Simulation summary

Within r2SCAN+rVV10 shifted to the HSE06 gap, AgCrP2Se6 [C2] is found to have a computed E_onset − Eg of 0.25 eV, a direct absorption edge (α = 10 μm⁻¹) of 1.85 eV, an α_direct at λ = 589 nm of 15 per μm and a photovoltaic efficiency limit of a 0.5 μm film from direct optical transitions of 24.6 %.
Within r2SCAN, ZrAs2O7 [P21/c, #14] is found to have an electron DOS mass mde of 1.6 mₑ, a CB effective density of states at room temperature of 5e+19 cm^-3, an E_CB2 − E_CB1 of 0.00 eV, a mh* of 26 mₑ, a mh* (DOS) of 14 mₑ and an effective density of states in the valence band at room temperature of 1.3e+21 cm^-3.
Within r2SCAN, Pd7ZnSb2As2 [I4/mmm] is found to have a Sb 5p electron count per atom (filled states) of 3.1, an occupied Sb 5p band center relative to the Fermi level of -3.23 eV, an As 4s electron count per atom (filled states) of 1.7, an occupied As 4s band center relative to the Fermi level of -11.27 eV, an As 4p electron count per atom (filled states) of 3.4 and an occupied As 4p band center relative to the Fermi level of -3.60 eV.
Within HSE06, silicon replacing gallium in MgScGaO4 [Imma, #74] is found to have a trap level Et − Ev (+/0) of 4.73 eV and a trap depth Ec − Et (+/0) of 0.04 eV.
NH4AlF4 [P42/mbc, #135] was studied in r2SCAN+rVV10, where its mean force-constant self-term for N equals 1047 N/m, its mean force-constant self-term for H equals 263 N/m, its mean force-constant self-term for Al equals 407 N/m and its mean force-constant self-term for F equals 157 N/m.
Cu2ScTiS4 [P3m1, #156] was studied in r2SCAN (remark: the magnetic order is undecided), where its highest magnetic moment on any atom equals 0.79 Bohr magnetons, its net magnetization equals 0.08 T, its magnitude of the spin polarisation P at the Fermi energy equals 100 % and its energetic preference for ferromagnetism over the lowest-lying alternative ordering equals 0.4 meV per magnetic atom.
CoSeO3·H2O [P21/c] was studied in r2SCAN+U+rVV10, where its electron effective mass along the b axis equals 25 mₑ.
PtSeTe(010) surface [P21/m, #11] (7.8 Å film) was studied in r2SCAN (remark: doubtful), where its D(E) averaged from about 0.2 eV below to about 0.2 eV above EF equals 0.552 states/eV per atom.
Within LDA, In4P2BiSb [P3m1, #156] is found to have a lowest optical-branch frequency at the BZ center (negative for an imaginary mode) of 23.10 cm-1.
Within PBEsol, GaAl3InBAs6 [Cm, #8] is found to have a longitudinal wave velocity of the polycrystalline aggregate of 5.221 km s⁻¹, a transverse sound velocity vt of the polycrystalline aggregate of 2.929 km s⁻¹ and a Debye characteristic temperature from elastic data of 346.7 K.
La2Ir3PtSi4 [P-4m2, #115] was studied in r2SCAN, where its La 5d electron count per atom (filled states) equals 2.3, its occupied La 5d band center relative to the Fermi level equals -3.03 eV, its La 4f electron count per atom (filled states) equals 0.2, its occupied La 4f band center relative to the Fermi level equals -2.20 eV, its Ir 5d electron count per atom (filled states) equals 8.1 and its occupied Ir 5d band center relative to the Fermi level equals -3.26 eV.
Ba3LaO4 [C2/m, #12] was studied in r2SCAN, where its real part of the dielectric function at 633 nm equals 0.80 and its imaginary part of the dielectric function at 633 nm equals 0.30.
defect chalcopyrite CdIn2Te4 [I-4] was studied in HSE06, where its high-frequency dielectric constant equals 8.04, its optical refractive index equals 2.84, its birefringence equals 0.010, its below-gap reflectance equals 0.229 and its high-frequency polarizability α∞ equals 41.3 Å³ per formula unit.
TiMoSn [I4/mmm, #139] was studied in r2SCAN, where its shear modulus equals 44.0 GPa, its Young's modulus equals 118 GPa, its Poisson's ratio ν equals 0.34, its density equals 7.63 g/cm³ and its bulk modulus under hydrostatic loading equals 126 GPa.
Within r2SCAN, AgZn2InS4 [I-42m] is found to have a computed smallest direct band-gap energy Eg,dir of 1.52 eV.
Within HSE06, C4H16Cl6N2Sn [Pnnm, #58] is found to have a computed band-gap energy of 4.28 eV.
Ni3TeO6 [R3, #146] was studied in r2SCAN+U and HSE06, where its stiffness matrix element C11 equals 313 GPa, its stiffness matrix element C12 equals 138 GPa, its stiffness matrix element C13 equals 118 GPa, its stiffness matrix element C33 equals 275 GPa, its stiffness matrix element C44 equals 85.5 GPa and its stiffness matrix element C14 equals 3.9 GPa.
Within PBEsol, HfAu2Cu [P4/mmm, #123] (remark: without LO-TO splitting) is found to have a highest Γ-point phonon frequency of 171 cm-1.
Within r2SCAN, the (001) surface of MgCrRhS4 [Imma] (remark: may be polar) is found to have a γ_surf of 1.02 J/m2.
Within PBEsol, Mg4SeTe3 [I-42m, #121] (+1.6% biaxial strain in the (001) plane) is found to have a lowest optical-branch frequency at the BZ center (negative for an imaginary mode) of 57.12 cm-1, an average high-frequency dielectric constant of 5.449, a mean long-wavelength refractive index of 2.334 and a birefringence (ne − no) of -0.006.
Within HSE06, KLiPO3F·H2O [P21/c, #14] is found to have a computed smallest direct band-gap energy Eg,dir of 7.00 eV and a computed band gap including spin-orbit coupling of 7.00 eV.
Within r2SCAN, Ti [Fmmm] is found to have a volume-normalized absorption cross section of a small nanosphere in water (400–700 nm) of 16 μm²/μm³ and a volume-normalized absorption cross section of a small nanosphere in water (700–1350 nm) of 6.4 μm²/μm³.
Within r2SCAN, monophosphate tungsten bronze W4O10(PO4) is found to have a closest P–O contact distance of 1.52 angstrom and a closest W–O contact distance of 1.81 angstrom.
Ga2B4As3Sb3 [P3m1, #156] was studied in HSE06, where its computed band-gap energy equals 0.84 eV.
Within r2SCAN, ErMoO4Br [P-1, #2] is found to have a bulk modulus under hydrostatic loading of 55.9 GPa.
Within r2SCAN+DMFT at 600 K with a fixed double counting, paramagnetic, Co13Ir2 [P-1, #2] is found to have a computed paramagnetic-phase band gap from dynamical mean-field theory of 0.0 eV, a maximum DMFT instantaneous local moment √⟨m_z²⟩ of 1.57 Bohr magnetons and a largest screened local moment along one axis from paramagnetic DMFT of 0.59 Bohr magnetons.
Y3Ru2Ga4 [C2/m, #12] was studied in r2SCAN, where its stiffness matrix element C46 equals 29.9 GPa.
Within r2SCAN, K2OsO2Cl4 [I4/mmm, #139] is found to have an E_hull of 14 meV per atom, an atomisation energy per atom of 3.78 eV per atom, a density of 3.44 g/cm³ and a ΔHf (incl. SOC) of -1.485 eV per atom. Measurements on it find a density of 3.42 g/cm³.
Within r2SCAN, YPd8Ga4 [I4/mmm] is found to have a PDOS(EF) of yttrium 4d orbitals per eV per atom of Y of 0.61, a PDOS(EF) of palladium 4d orbitals per eV per atom of Pd of 0.28, a PDOS(EF) of gallium 4s orbitals per eV per atom of Ga of 0.050 and a PDOS(EF) of gallium 4p orbitals per eV per atom of Ga of 0.44.
Within SevenNet-0 (machine-learned potential), BaAl2TiO6 [P4/mmm, #123] is found to have an elastic constant C11 of 262.1 GPa, an elastic constant C12 of 202.9 GPa, an elastic constant C13 of 114.2 GPa, an elastic constant C33 of 278.6 GPa and an elastic constant C44 of -1110 GPa.
Vanadium replacing zinc in Cu2ZnSiTe2S2 [C2, #5] was studied in HSE06, where its trap level Et − Ev (+/0) equals 0.26 eV and its trap depth Ec − Et (+/0) equals 1.52 eV.
Within PET-OMat-S (machine-learned potential), CaMgS2 [Cmcm, #63] is found to have a lowest optical-branch frequency at the BZ center (negative for an imaginary mode) of -33.00 cm-1.